{"formula": "AuCu₂InS₄", "sg": "No. 121", "case": "neutral vacancy on the Au sublattice (V_{Au}), 32-atom simulation cell, with respect to the elemental phases", "xc": "PET-OMAD-S (machine-learned potential)", "defect formation energy [eV]": 0.9}